DFT results

1. F6 Nb1 V1 (space group P-1): GW (G₀W₀@r²SCAN) energy separation between the spin-up and spin-down conduction band minima 0.57 eV, VBM quasiparticle weight Z 0.53, CBM quasiparticle weight Z 0.57